DFT results

Within the filling of voids (a learned potential's choice of filling), La5Al3Ti3O18 in P-1 (element: Cu) is found to have a moles of Cu atoms taken up per mole of host formula units of 0.5.